Experimentally, CaMoO4 (tetragonal 4/m, I41/a) has a density of 4255 kg/m³ (single crystal). According to r2SCAN, calcium molybdate (CaMoO4) [P2/c] has a cell length a of 4.958 Å, a length of lattice vector b of 5.580 Å, a unit cell dimension c of 5.577 Å, a volumetric mass density of 4.305 g/cm^3, a mean NN distance of 1.898 Å and a mean Ca–neighbor distance (6 nearest neighbors) of 2.455 Å.
At the rev-vdW-DF2 level, Cs3Bi2Br9 [P-3m1] (+1.5% biaxial strain in the (0001) plane) shows a total energy per atom referenced to zero strain of 1.297 meV/atom and a ⟨σ_∥⟩ (tension positive) of 0.340 GPa.
At the r2SCAN with spin–orbit coupling level, Mn3FeO8 [P63mc] shows a spin magnetization of 0.38 T.
At the r2SCAN+rVV10 level, HgCd2Te3 [Cc] shows an enthalpy of formation of -0.40 eV per atom.
According to r2SCAN+U, Ba2Cu3O4Br2 [I4/mmm] has a total magnetic moment per atom of 0.09 Bohr magnetons per atom.
At the r2SCAN+rVV10 level, CH3NH3SnCl3 [Pm] shows an enthalpy of formation of -0.67 eV per atom.
According to PBEsol, TaCrP [Pnma] has a λ_ep (minority spin) of 0.60 and a minority-spin transport electron-phonon coupling constant of 0.61.
According to r2SCAN, Ba2TaO4 [I4/mmm] has a mean atomic volume of 16.0 Å³/atom.
According to r2SCAN+rVV10, W2S5 [P1] has an enthalpy of formation of -0.78 eV per atom.
At the r2SCAN+rVV10 level, PbLa2Br8 [C2/m] shows a mean Bader atomic volume of lead of 25.2 Å3, a mean Bader atomic volume of lanthanum of 21.4 Å3 and a mean Bader atomic volume of bromine of 36.1 Å3.
At the r2SCAN level, ScNi2SiH [Cmcm] shows a calculated bandgap energy of 0.00 eV.
At the r2SCAN level, Y6SbAs2S3 [C2/m] shows a plasma frequency of 3.95 eV, a Fermi-surface rms average of v_F of 6.63 ×10⁵ m/s, a resistivity–mean free path product (ρλ) of 22.0 ×10⁻¹⁶ Ω m², a minimum unscreened plasma frequency of 3.52 eV, a maximum plasma frequency of 4.49 eV and a ρ × λ (best axis) of 18.2 ×10⁻¹⁶ Ω m².
According to PBEsol, ordered Cs0.5Rb0.5Cd0.5Zn0.5F3 [F-43m] has an average high-frequency dielectric constant of 2.667, a mean long-wavelength refractive index of 1.633 and a Δn (n_e − n_o) of 0.000.
At the r2SCAN+D3(BJ)-ATM+SOC level, Ta5W3 [Im-3m] (remark: doubtful) shows an enthalpy of mixing ΔH_mix with respect to pure Im-3m tungsten and Im-3m tantalum of -66.41 meV/atom.
Measurements on Ga2(SeO3)3 (phase not stated) find a formation enthalpy of -1823.7 kJ/mol (single crystal, 298.15 K, solution calorimetry). According to r2SCAN, gallium selenite (Ga2(SeO3)3) [P63/m] has an enthalpy of formation of -1.23 eV per atom.
At the r2SCAN level, the Mössbauer signal from 237Np nuclei in CsRb2NpF8 [I-4m2] shows a Np IS vs. NpAl2 of -35 mm/s.
At the r2SCAN+rVV10 level, BaCu2GeSe4 [P3121] shows a 4p orbital population per Ge atom (occupied states) of 2.2, a 4p orbital population per Se atom (occupied states) of 4.8 and a DOS-weighted average of E − E_VBM over occupied Se 4p states of -3.32 eV.
According to r2SCAN, CuAl [Pmma] (remark: without LO-TO splitting) has a highest-frequency Γ mode without LO–TO splitting of 328 1/cm.
According to r2SCAN, NaAsTi2O6 [C2/m] has an enthalpy of formation of -2.44 eV per atom.
At the r2SCAN level, ZrTi2Ni [Cmcm] shows a ΔE vs. competing phases of 44 meV/atom, a cohesive energy (E_coh) of 5.12 eV per atom and a DOS(E_F) of 1.18 per eV per atom.
According to r2SCAN with spin–orbit coupling, Ag3RuBr2F6 [C2/m] has a magnetic anisotropy constant K of 0.25 MJ/m³ and a magnetocrystalline anisotropy energy of 0.34 meV per magnetic atom.
According to MACE-MPA-0 (machine-learned potential), TaV2Ir3Rh3Zn3 [Imm2] has a mean atomic volume of 14.2 Å³/atom.
According to HSE06, scheelite-type YAsO4 [I41/a] has a calculated bandgap energy of 6.14 eV.
According to r2SCAN+U, CsCdPuCl6 [Imma] has a mean Bader charge on cesium atoms of 0.93 e, a mean Bader charge on cadmium atoms of 1.25 e, a mean Bader charge on plutonium atoms of 2.08 e and a mean Bader charge on chlorine atoms of -0.71 e.